Simulation summary

According to r2SCAN+rVV10, monoclinic CuB2C8N8 (copper(II) tetracyanoborate) [C2/m, No. 12] has an abs(C$_{Q}$) for B of 0.208 MHz and a max. NQR freq. (B) of 0.119 MHz.

According to r2SCAN, Nb3Cr2Ru [P4/mmm] has an abs(C$_{Q}$) for Ru of 25.4 MHz and a max. NQR freq. (Ru) of 7.63 MHz.

At the r2SCAN+U level, rhombohedral KPuBr$_{6}$ [R$\bar{3}$, No. 148] shows an abs(C$_{Q}$) for Br of 153 MHz and a max. NQR freq. (Br) of 76.7 MHz.

According to r2SCAN, orthorhombic ScGaAl [Immm, No. 71] has an abs(C$_{Q}$) for Ga of 16.7 MHz, a max. NQR freq. (Ga) of 9.05 MHz, a V$_{zz}$ at the Al nucleus of 2.10 ×10²¹ V/m², an EFG asymmetry (Al) of 0.32, an abs(C$_{Q}$) for Al of 7.45 MHz and a max. NQR freq. (Al) of 2.19 MHz.

At the r2SCAN level, orthorhombic BaEuAu$_{2}$ [Pmn2$_{1}$, No. 31] shows an abs(C$_{Q}$) for Eu of 162 MHz and a max. NQR freq. (Eu) of 46.7 MHz.

At the r2SCAN level, hexagonal La$_{2}$Pt$_{2}$GeAs [P$\bar{6}$m2, No. 187] shows an abs(C$_{Q}$) for As of 106 MHz and a max. NQR freq. (As) of 52.8 MHz.

According to r2SCAN, HfMn2SiC [Cmcm] has an abs(C$_{Q}$) for Mn of 23.4 MHz, a max. NQR freq. (Mn) of 6.36 MHz, a V$_{zz}$ at the Si nucleus of 3.24 ×10²¹ V/m², an EFG asymmetry (Si) of 0.77, a V$_{zz}$ at the C nucleus of -2.57 ×10²¹ V/m² and an EFG asymmetry (C) of 0.37.

At the r2SCAN level, tetragonal Ni$_{9}$CuAl$_{2}$ [P4/mmm, No. 123] shows an abs(C$_{Q}$) for Al of 0.506 MHz and a max. NQR freq. (Al) of 0.152 MHz.

According to r2SCAN+rVV10, monoclinic C$_{10}$H$_{8}$I$_{2}$N$_{2}$O$_{2}$Pb [C2/c, No. 15] has an abs(C$_{Q}$) for I of 265 MHz and a max. NQR freq. (I) of 73.1 MHz.

At the r2SCAN+rVV10 level, monoclinic RbRe$_{2}$O$_{2}$F$_{9}$ [P2/c, No. 13] shows an abs(C$_{Q}$) for Re of 1741 MHz, a max. NQR freq. (Re) of 521 MHz, a V$_{zz}$ at the O nucleus of -4.85 ×10²¹ V/m², an EFG asymmetry (O) of 0.08, an abs(C$_{Q}$) for O of 3.00 MHz and a max. NQR freq. (O) of 0.899 MHz.

At the r2SCAN level, monoclinic KCoTaSe$_{3}$ [P2$_{1}$/m, No. 11] shows an abs(C$_{Q}$) for Co of 56.8 MHz, a max. NQR freq. (Co) of 11.4 MHz, a V$_{zz}$ at the Ta nucleus of -12.4 ×10²¹ V/m², an EFG asymmetry (Ta) of 0.21, an abs(C$_{Q}$) for Ta of 954 MHz and a max. NQR freq. (Ta) of 204 MHz.

At the r2SCAN level, monoclinic TiCr$_{6}$Mn$_{2}$ [C2/m, No. 12] shows an abs(C$_{Q}$) for Mn of 7.83 MHz and a max. NQR freq. (Mn) of 2.13 MHz.

According to r2SCAN+U, triclinic LiMnHP$_{2}$O$_{7}$ [P$\bar{1}$, No. 2] has an abs(C$_{Q}$) for Mn of 28.8 MHz, a max. NQR freq. (Mn) of 7.85 MHz, a V$_{zz}$ at the H nucleus of 2.04 ×10²¹ V/m², an EFG asymmetry (H) of 0.16, an abs(C$_{Q}$) for H of 0.141 MHz and a max. NQR freq. (H) of 0.111 MHz.

According to r2SCAN, hexagonal HfCrGe [P$\bar{6}$2m, No. 189] has an abs(C$_{Q}$) for Cr of 2.27 MHz and a max. NQR freq. (Cr) of 1.13 MHz.

At the r2SCAN level, tetragonal Nb$_{2}$Co$_{2}$Al [P4/mbm, No. 127] shows an abs(C$_{Q}$) for Co of 71.6 MHz, a max. NQR freq. (Co) of 15.3 MHz, a V$_{zz}$ at the Al nucleus of 1.65 ×10²¹ V/m², an EFG asymmetry (Al) of 0.00, an abs(C$_{Q}$) for Al of 5.85 MHz and a max. NQR freq. (Al) of 1.76 MHz.

According to r2SCAN, CaMg2Ag3 [P4/mmm] has an abs(C$_{Q}$) for Mg of 1.05 MHz and a max. NQR freq. (Mg) of 0.314 MHz.

According to r2SCAN, hexagonal La$_{2}$MgAl$_{3}$ [P6$_{3}$/mmc, No. 194] has an abs(C$_{Q}$) for Mg of 1.20 MHz, a max. NQR freq. (Mg) of 0.359 MHz, a V$_{zz}$ at the Al nucleus of 1.77 ×10²¹ V/m², an EFG asymmetry (Al) of 0.46, an abs(C$_{Q}$) for Al of 6.27 MHz and a max. NQR freq. (Al) of 1.81 MHz.

At the r2SCAN level, orthorhombic CaBi$_{2}$(O$_{2}$)(PO$_{4}$)$_{2}$ [Fdd2, No. 43] shows an abs(C$_{Q}$) for Bi of 173 MHz, a max. NQR freq. (Bi) of 26.7 MHz, a V$_{zz}$ at the P nucleus of -1.53 ×10²¹ V/m² and an EFG asymmetry (P) of 0.18.

At the r2SCAN level, MgPtIn [P-62m] shows an abs(C$_{Q}$) for In of 53.2 MHz and a max. NQR freq. (In) of 8.73 MHz.

At the r2SCAN level, rhombohedral SrIrAl$_{2}$ [R$\bar{3}$m, No. 166] shows an abs(C$_{Q}$) for Al of 17.6 MHz and a max. NQR freq. (Al) of 5.27 MHz.

According to r2SCAN, hexagonal CaPd$_{2}$Al$_{3}$ [P6/mmm, No. 191] has an abs(C$_{Q}$) for Al of 8.05 MHz and a max. NQR freq. (Al) of 2.13 MHz.

According to r2SCAN+rVV10, monoclinic VMoTe$_{4}$ [Cm, No. 8] has an abs(C$_{Q}$) for Mo of 3.58 MHz and a max. NQR freq. (Mo) of 0.951 MHz.

At the r2SCAN level, monoclinic RbCoScS$_{3}$ [P2$_{1}$/m, No. 11] shows an abs(C$_{Q}$) for Co of 41.4 MHz, a max. NQR freq. (Co) of 8.77 MHz, a V$_{zz}$ at the Sc nucleus of 1.63 ×10²¹ V/m², an EFG asymmetry (Sc) of 0.44, an abs(C$_{Q}$) for Sc of 8.67 MHz and a max. NQR freq. (Sc) of 1.82 MHz.

According to r2SCAN, rhombohedral Cs$_{2}$RbRh$_{3}$F$_{12}$ [R$\bar{3}$m, No. 166] has an abs(C$_{Q}$) for Rb of 13.0 MHz, a max. NQR freq. (Rb) of 6.49 MHz, a V$_{zz}$ at the Rh nucleus of -13.0 ×10²¹ V/m² and an EFG asymmetry (Rh) of 0.01.

At the r2SCAN+rVV10 level, Tl2Ag2TiS4 [P42/mcm] shows an abs(C$_{Q}$) for Ti of 8.58 MHz, a max. NQR freq. (Ti) of 1.84 MHz, a V$_{zz}$ at the S nucleus of 5.20 ×10²¹ V/m², an EFG asymmetry (S) of 0.61, an abs(C$_{Q}$) for S of 8.72 MHz and a max. NQR freq. (S) of 4.62 MHz.

At the r2SCAN+U level, monoclinic NiTaO$_{4}$ [P2/c, No. 13] shows an abs(C$_{Q}$) for Ta of 1167 MHz and a max. NQR freq. (Ta) of 243 MHz.

At the r2SCAN level, monoclinic BaSr$_{3}$In [P2$_{1}$/c, No. 14] shows an abs(C$_{Q}$) for In of 58.6 MHz and a max. NQR freq. (In) of 9.55 MHz.

At the r2SCAN level, orthorhombic K$_{3}$NaO(NO$_{2}$)$_{2}$ [Immm, No. 71] shows an abs(C$_{Q}$) for N of 5.80 MHz and a max. NQR freq. (N) of 4.82 MHz.

According to r2SCAN+rVV10, monoclinic C$_{14}$H$_{14}$BrNO$_{5}$ [P2$_{1}$, No. 4] has an abs(C$_{Q}$) for Br of 538 MHz and a max. NQR freq. (Br) of 269 MHz.

At the r2SCAN level, LaRu2Ga3 [P6/mmm] shows an abs(C$_{Q}$) for Ru of 23.3 MHz, a max. NQR freq. (Ru) of 6.99 MHz, a V$_{zz}$ at the Ga nucleus of -11.2 ×10²¹ V/m², an EFG asymmetry (Ga) of 0.78, an abs(C$_{Q}$) for Ga of 46.4 MHz and a max. NQR freq. (Ga) of 25.4 MHz.

According to r2SCAN, Ni9Al2As [P4/mmm] has an abs(C$_{Q}$) for As of 23.3 MHz and a max. NQR freq. (As) of 11.6 MHz.

According to r2SCAN, orthorhombic ScAsTe [Pnma, No. 62] has an abs(C$_{Q}$) for As of 185 MHz, a max. NQR freq. (As) of 93.8 MHz, a V$_{zz}$ at the Te nucleus of 5.13 ×10²¹ V/m² and an EFG asymmetry (Te) of 0.53.